DFT results

Task: estimate the r2SCAN+SOC result for W6IrRh [Pm-3].
Answer: unit cell volume 123.9 Å³ and number of atoms in the cell 8

Q: What does MS-B86bl give for rock-salt cadmium sulfide [Fm-3m]?
A: The unit cell volume (8 atoms) is 165.6 Å³.

Q: What does r2SCAN+rVV10 give for CsCl-type LaIn [Pm-3m]?
A: The unit cell volume (2 atoms) is 60.86 Å³.

Q: What does PET-MAD-S 1.6 (machine-learned potential) give for B4 magnesium selenide?
A: The unit cell volume (4 atoms) is 105.6 Å³.